DFT results

When CaMnMo2O8 [I-4m2] is calculated with r2SCAN+U, the hull distance is 82 meV per atom and the ρ_calc is 4.09 g/cm³.

We ran r2SCAN+U on Cl6KPuU [P-31c] and found that its hull distance is 63 meV per atom and its ρ_calc is 3.95 g/cm³.

We ran r2SCAN+rVV10 on C15H13Cl2NOS [P-1] and found that its hull distance is 274 meV per atom, its cohesive energy E_c is 4.89 eV per atom and its ρ_calc is 1.57 g/cm³.

We ran r2SCAN+rVV10 on InLaTe2 [R-3m] and found that its hull distance is 113 meV per atom, its cohesive energy E_c is 4.19 eV per atom, its ρ_calc is 5.79 g/cm³ and its heat of formation with spin-orbit effects included is -1.208 eV per atom.

We ran r2SCAN meta-GGA on AgCuP2O6 [C2/c] and found that its hull distance is 83 meV per atom, its cohesive energy E_c is 4.75 eV per atom and its ρ_calc is 4.22 g/cm³.

We ran r2SCAN+rVV10 on C4H14Cl4N2Sn [P21/c] and found that its hull distance is 101 meV per atom, its cohesive energy E_c is 3.74 eV per atom, its ρ_calc is 2.08 g/cm³ and its heat of formation with spin-orbit effects included is -0.461 eV per atom.

We ran r2SCAN+rVV10 on Rb2Ag2ZrTeS3 [P1] and found that its hull distance is 83 meV per atom, its cohesive energy E_c is 3.97 eV per atom, its ρ_calc is 4.49 g/cm³ and its heat of formation with spin-orbit effects included is -1.107 eV per atom.

We ran r2SCAN meta-GGA on BaCu2S4Zr [I222] and found that its hull distance is 93 meV per atom, its cohesive energy E_c is 4.76 eV per atom and its ρ_calc is 4.16 g/cm³.